DFT results

When GeO (P212121) is calculated with G0W0 from r2SCAN, with spin-orbit coupling where it matters, at 300 K, the DOS mass of electrons m_de from G0W0 quasiparticle bands is 0.77 m0.